{"formula": "amorphous Si36Al35Ti22P7 oxide", "xc": "r²SCAN+rVV10", "remark": "a learned potential made the glass; this method failed its lab check; its conductivities tend to be low", "κAF at 300 K [W m⁻¹ K⁻¹]": 0.946, "α(300 K) [mm²/s]": 0.465}